DFT results

GeMgTe2 (P4/mmm); r2SCAN+rVV10; volume of the conventional unit cell (4 atoms): 104.7 Å³
HgMg2Se4Zn (I-42m); r2SCAN+rVV10; unit-cell volume: 411.7 Å³; number of formula units Z: 2; volume per atom: 25.73 Å³
AgO2Rh (R-3m); PBEsol; unit-cell volume (hexagonal axes, Z = 3): 143.1 Å³; volume per atom: 11.92 Å³
InPS2Se2 (P1); r2SCAN+SOC; conventional cell volume: 161.9 Å³; number of atoms in the cell: 6; volume per atom: 26.98 Å³
SnSe (tin selenide) (Pnma); PET-OMAD-S (machine-learned potential); cell volume V (Z = 4): 205.0 Å³
Bi16Mg7O48Tl (Fmmm); r2SCANh; unit cell volume: 3678 Å³; number of atoms in the cell: 288; volume per atom: 12.77 Å³
CCrMo3N3 (Pm); SCAN; volume of the unit cell: 77.00 Å³; number of atoms in the cell: 8
Ag2CdCsF5 (Immm); PET-MAD-S 1.6 (machine-learned potential); cell volume V (18 atoms): 314.0 Å³
GeP2Pb (I-42d); LAK; unit cell volume: 412.4 Å³; number of formula units Z: 4; volume per atom: 25.78 Å³
AgGe2IrLa (P4/nmm); r2SCAN; unit cell volume: 200.2 Å³; number of formula units Z: 2
Co2F7Ga (P21212); r2SCAN+U; unit cell volume (80 atoms): 908.8 Å³; volume per atom: 11.36 Å³
GeH4 (germane) (I-43m); r2SCAN+D3(BJ) (remark: doubtful: two programs disagree under rev-vdW-DF2); cell volume V (10 atoms): 139.2 Å³
MgN4Re2 (Pnnm); r2SCAN+rVV10; conventional cell volume: 148.4 Å³; number of atoms in the cell: 14; volume per atom: 10.60 Å³
Mg6MnS8 (Fm-3m); r2SCAN; volume of the conventional unit cell (60 atoms): 1100 Å³
Al5As6Ga (P31m); GFN1-xTB (tight binding); volume of the conventional unit cell: 264.5 Å³; number of atoms in the cell: 12
NiSn4 (Ccce); MACE-MPA-0 (machine-learned potential); volume of the conventional unit cell: 466.0 Å³; number of atoms in the cell: 20
hexagonal WC (P-6m2); LDA; volume of the unit cell (Z = 1): 20.25 Å³
Ba2MoO5 (P212121); r2SCAN+U; conventional cell volume (Z = 4): 493.8 Å³; volume per atom: 15.43 Å³
Al8As2P3Sb3 (Pm); PET-OMAD-S (machine-learned potential); conventional cell volume: 384.7 Å³; number of formula units Z: 1; volume per atom: 24.04 Å³
Mn3NaO12V4 (C2/m); r2SCAN+U; cell volume V (Z = 2): 398.0 Å³
HgI2SeZn (Cm); r2SCAN; cell volume V: 335.7 Å³; number of formula units Z: 2
Zr6TiV3Ag2 (I4mm); PBEsol (remark: doubtful); unit-cell volume (Z = 2): 446.3 Å³
ZrSi2O6 (C222); CHGNet 0.3.0 (machine-learned potential); unit cell volume (Z = 2): 316.5 Å³; volume per atom: 17.59 Å³
LuOY3 (Pm-3m); HSE06; cell volume V: 120.5 Å³; number of atoms in the cell: 5
GaAs (gallium arsenide) (P63/mmc); PET-OMat-S (machine-learned potential); unit cell volume (4 atoms): 78.73 Å³; volume per atom: 19.68 Å³
SnHgSe2 (R3m); PET-MAD-S 1.6 (machine-learned potential); unit cell volume (hexagonal axes, 12 atoms): 308.0 Å³
monoclinic aluminum niobate; LDA; unit cell volume (Z = 4): 273.6 Å³; volume per atom: 11.40 Å³
Zr6MnIn2 (P-62m); HSE06; unit cell volume: 193.9 Å³; number of formula units Z: 1; volume per atom: 21.55 Å³
MgO4Zn3 (Cm); rigid-ion Morse (force field); volume of the conventional unit cell: 187.8 Å³; number of formula units Z: 2; volume per atom: 11.73 Å³
mu-Fe7Mo6; PBE; unit cell volume (hexagonal axes, Z = 3): 504.7 Å³
Ag2AuIrLu4 (R-3m); PET-OMAD-S (machine-learned potential); cell volume (hexagonal axes, Z = 3): 492.4 Å³
IrSbZr (P-62m); r2SCAN+SOC; volume of the unit cell (Z = 3): 176.8 Å³